DFT results

Na₂HI in #123 was studied in MS2 (remark: doubtful: the cell and its end members may not have kept one structure), where its NaI–NaH mixing energy (Fm3̄m endmembers as reference) equals 206.4 meV/atom.